Calculated properties

C5A3 (pentacalcium trialuminate), electron carriers | r²SCAN + spin-orbit coupling | maximum PF/τ at 300 K 2.8 ×10¹⁰ W/(m K² s) | maximum PF/τ at 600 K 7.7 ×10¹⁰ W/(m K² s) | maximum PF/τ at 900 K 14 ×10¹⁰ W/(m K² s)
BaCuP [P63/mmc, no. 194], electron carriers | r²SCAN + spin-orbit coupling (remark: The undoped crystal's own electrons and holes change the coefficient by 10 μV/K or more up to 10²⁰ per cm³ at 300 K, up to 10²¹ at 600 K and up to 10²¹ at 900 K, and the second set's often at heavier doping and lower temperature too. Those values, of which some even have their sign reversed, hang on the overlap, and on giving electrons and holes the same relaxation time. r2SCAN can close a real gap. HSE06 gives these bands no gap) | maximum PF/τ at 300 K 1.8 ×10¹⁰ W/(m K² s) | maximum PF/τ at 600 K 6.2 ×10¹⁰ W/(m K² s) | maximum PF/τ at 900 K 11 ×10¹⁰ W/(m K² s)
AgIn2PSe2 [I-4m2], electrons | r²SCAN + spin-orbit coupling (remark: The undoped crystal's own electrons and holes change the coefficient by 10 μV/K or more up to 10¹⁸ per cm³ at 600 K and up to 10¹⁸ at 900 K, and the second set's often at heavier doping and lower temperature too. Those values hang on the gap, and on giving electrons and holes the same relaxation time. r2SCAN usually makes a gap too narrow. HSE06 gives these bands a gap of 0.81 eV) | maximum PF/τ at 300 K 0.93 ×10¹⁰ W/(m K² s) | maximum PF/τ at 600 K 2.6 ×10¹⁰ W/(m K² s) | maximum PF/τ at 900 K 5.0 ×10¹⁰ W/(m K² s)
CdSnSb2 [I-42d, no. 122], electron carriers | r²SCAN + spin-orbit coupling (remark: The undoped crystal's own electrons and holes change the coefficient by 10 μV/K or more up to 10¹⁸ per cm³ at 300 K, up to 10¹⁹ at 600 K and up to 10¹⁹ at 900 K, and the second set's often at heavier doping and lower temperature too. Those values hang on the gap, and on giving electrons and holes the same relaxation time. r2SCAN usually makes a gap too narrow) | (PF/τ)_max (300 K, abs(S) ≥ 100 μV/K) 9.1 ×10¹⁰ W/(m K² s)
Hf2TiPd4As4 [Pm, no. 6], hole-type charge carriers | r²SCAN + spin-orbit coupling (remark: The undoped crystal's own electrons and holes change the coefficient by 10 μV/K or more up to 10²⁰ per cm³ at 300 K, up to 10²¹ at 600 K and up to 10²¹ at 900 K, and the second set's often at heavier doping and lower temperature too. Those values hang on the overlap, and on giving electrons and holes the same relaxation time. r2SCAN can close a real gap. HSE06 gives these bands no gap) | maximum PF/τ at 300 K 5.6 ×10¹⁰ W/(m K² s) | maximum PF/τ at 600 K 8.8 ×10¹⁰ W/(m K² s) | maximum PF/τ at 900 K 11 ×10¹⁰ W/(m K² s)
Hf3Pd4As4 [Pm, no. 6], electron carriers | HSE06 + spin-orbit coupling | maximum PF/τ at 300 K 0.63 ×10¹⁰ W/(m K² s) | maximum PF/τ at 600 K 2.4 ×10¹⁰ W/(m K² s) | maximum PF/τ at 900 K 4.5 ×10¹⁰ W/(m K² s)
Ba3SnO4 [Pmn21], holes | r²SCAN + spin-orbit coupling | maximum PF/τ at 300 K 7.3 ×10¹⁰ W/(m K² s) | maximum PF/τ at 600 K 20 ×10¹⁰ W/(m K² s) | maximum PF/τ at 900 K 33 ×10¹⁰ W/(m K² s)
Rb2TiF6 [P63mc], electrons | r²SCAN + spin-orbit coupling (remark: The electrons are so heavy that they may hop rather than move in bands, which the calculation assumes) | maximum PF/τ at 300 K 2.6 ×10¹⁰ W/(m K² s) | maximum PF/τ at 600 K 1.6 ×10¹⁰ W/(m K² s) | maximum PF/τ at 900 K 1.1 ×10¹⁰ W/(m K² s)
cubic lead(II) fluoride, hole-type charge carriers | HSE06 + spin-orbit coupling | maximum PF/τ at 300 K 46 ×10¹⁰ W/(m K² s) | maximum PF/τ at 600 K 65 ×10¹⁰ W/(m K² s) | maximum PF/τ at 900 K 73 ×10¹⁰ W/(m K² s)
LaAs2P [Pm], electrons | HSE06 + spin-orbit coupling | (PF/τ)_max (600 K, abs(S) ≥ 100 μV/K) 11 ×10¹⁰ W/(m K² s)
CdZnGe2As4 [I-4, no. 82], hole-type charge carriers | HSE06 + spin-orbit coupling | maximum PF/τ at 300 K 8.2 ×10¹⁰ W/(m K² s) | maximum PF/τ at 600 K 29 ×10¹⁰ W/(m K² s) | maximum PF/τ at 900 K 56 ×10¹⁰ W/(m K² s)
tetragonal yttrium phosphate, hole-type charge carriers | r²SCAN + spin-orbit coupling | maximum PF/τ at 300 K 13 ×10¹⁰ W/(m K² s) | maximum PF/τ at 600 K 42 ×10¹⁰ W/(m K² s) | maximum PF/τ at 900 K 60 ×10¹⁰ W/(m K² s)